First-principles data

* GaIn6P3Sb4 (space group Cm): HSE06 theoretical VBM–CBM gap 0.32 eV
* Ga6PSb5 (space group Pmm2), on the lattice of In6PSb5: HSE06 theoretical VBM–CBM gap 0.00 eV
* silver hafnium fluoride (Ag3HfF8) (space group Pm-3m): HSE06 theoretical VBM–CBM gap 0.00 eV
* Sc-Ni-Ga compound ScNiGa (space group C2/m): r2SCAN theoretical VBM–CBM gap 0.00 eV
* LiMnPO4 (space group Cmcm): HSE06 theoretical VBM–CBM gap 5.41 eV
* GeO4Sn (space group I-4m2): LDA theoretical VBM–CBM gap 1.40 eV
* GeO2 (space group Pna21), +0.5% uniaxial strain along [100]: HSE06 theoretical VBM–CBM gap 5.66 eV; vs lab value: unstrained GeO2 (rutile, P42/mnm): band gap 4.68 eV
* Zn0.5Mg0.5SiAs2 (space group I-42d), chemically disordered alloy: HSE06 theoretical VBM–CBM gap 1.81 eV
* potassium scandium chloride (KSc2Cl6) (space group P-31m): r2SCAN theoretical VBM–CBM gap 0.00 eV
* titanium thallium carbide (Ti3TlC) (space group Pm-3m): r2SCAN theoretical VBM–CBM gap 0.00 eV
* barium palladium silicide (BaPd5Si3) (space group Cmcm): HSE06 theoretical VBM–CBM gap 0.00 eV
* strontium lead chloride (SrPbCl4) (space group P4/mmm): DD-r2SCANH theoretical VBM–CBM gap 5.52 eV
* Hg3CdS4 (space group I-42m): HSE06 theoretical VBM–CBM gap 0.82 eV
* Hf4IrRhCo2 (space group Amm2): HSE06 theoretical VBM–CBM gap 0.00 eV
* Ti3VCrMnC (space group F-43m): r2SCAN theoretical VBM–CBM gap 0.00 eV
* Cd3Ge2HgTe8 (space group C2): HSE06 theoretical VBM–CBM gap 1.71 eV
* calcium chromium tantalum nitride (Ca3CrTa3N8) (space group R-3m): HSE06 theoretical VBM–CBM gap 1.17 eV
* Y-Lu-Hf-Ir compound Y2LuHf3Ir6 (space group Immm): TASK theoretical VBM–CBM gap 0.00 eV
* Hg4SeS3 (space group P3121): DD-r2SCANH with spin-orbit coupling theoretical VBM–CBM gap 2.53 eV
* MgTaN2 (space group I41/amd): r2SCAN theoretical VBM–CBM gap 0.00 eV
* cesium lithium gallium oxide (Cs2Li3GaO4) (space group Ibam): HSE06 theoretical VBM–CBM gap 5.51 eV
* magnesium tin arsenide (MgSn2As2) (space group C2/m): HSE12s theoretical VBM–CBM gap 0.00 eV
* Ba2Bi2O7 (space group C2/m), -2.4% biaxial strain in the (010) plane: GW (G₀W₀@r2SCAN) theoretical VBM–CBM gap 2.96 eV
* Ge2O7Sr3 (space group I4/mmm): G0W0 with spin-orbit coupling theoretical VBM–CBM gap 4.01 eV